Benchmark for UO3 (P-1)

Density: calculated: r2SCAN+rVV10 8.51 g/cm³ | expt.: 8.73 g/cm³ (ε, triclinic); 8.7 g/cm³ (triclinic)
Formation energy: calculated: r2SCAN+rVV10 -3.171 eV/atom | expt.: -291 kcal/mol, or -3.155 eV/atom (formation enthalpy, ε, triclinic, 298 K)